DFT results

rhombohedral CaCu₂Al [R3̄m, #166]
functional: DFT (r2SCAN)
distance to the convex hull: 0.0 meV/atom
cohesive energy: 3.64 eV per atom
density of states at the Fermi energy: 0.39 per eV per atom
bare Sommerfeld coefficient: 3.68 mJ/(mol K²)
ρ_calc: 4.18 g/cm3